HgSnSeTe (Ima2) / TPSS / conventional cell volume: 441.9 Å³ / number of atoms in the cell: 16 / volume per atom: 27.62 Å³